First-principles data

| Crystal | Space group | Case | Functional | Softest optical mode frequency at q = 0 (negative if unstable) [cm-1] |
|---|---|---|---|---|
| Ca1 Fe2 N1 Si2 | I4/mmm | - | MACE-MPA-0 (machine-learned potential) | 120.7 |
| Ca2 Ga1 Ni1 Pt1 | Imm2 | at 6 GPa | MACE-MPA-0 (machine-learned potential) | 95.35 |
| C1 Ge3 Si3 Sn1 | R3m | - | GFN1-xTB (tight binding) | 48.00 |
| Ag3 Al1 B8 | P6/mmm | - | GGA-PBEsol | -73.71 |